DFT results

[PET-OMat-S (machine-learned potential)] TiNb5 (P-6m2): ΔE_f = 0.18 eV per atom
[r2SCAN meta-GGA] Ba4RhSbO8 (Cmmm): average partial charge on barium by Bader partitioning = 1.55 e, average partial charge on rhodium by Bader partitioning = 1.35 e, average partial charge on antimony by Bader partitioning = 3.02 e, average partial charge on oxygen by Bader partitioning = -1.32 e
[r2SCAN meta-GGA] (101)-oriented ScNiRu surface (Imma), Sc-terminated, with NiRu2 beneath: work function = 2.41 eV
[a learned potential] amorphous Si18S82: volumetric mass density = 1.749 g/cm³, atomic number density = 33.597 atoms/nm³, average coordination = 2.365